Simulation summary

Within vdW-DF-cx, CdLiH2 (P4/mmm) is found to have a unit-cell volume of 46.36 Å³ and a number of formula units Z of 1.